When ZnSb2O6 in P42/mnm is calculated with r²SCAN, the total spin moment per formula unit is 0.00 μB.

We ran r²SCAN+rVV10 on orthorhombic K4ZrTe3Se in Pnma and found that its magnetic moment is 0.00 μB/formula unit.

When monoclinic K2Cr3Cl2F6 in P21/c is calculated with r²SCAN+U, the net magnetic moment is 0.00 μB/formula unit.

We ran r²SCAN+rVV10 on NaTi6B10Sb2 in P-3m1 and found that its net magnetic moment per formula unit is 0.00 μB.

When hexagonal MnNiP in P-62m is calculated with PBE+rVV10L (remark: other calculations of this phase find no net moment), the total spin moment per formula unit is 2.35 μB.

When trigonal BaMn2F6 in P-31m is calculated with PBEsol+U, the magnetic moment per formula unit is 10.00 μB.

We ran r²SCAN on Re2Rh2Ir in Cmcm and found that its magnetic moment is 0.00 μB/formula unit.

When InO in I4/mmm is calculated with r²SCAN, the total magnetic moment per formula unit is 0.00 μB.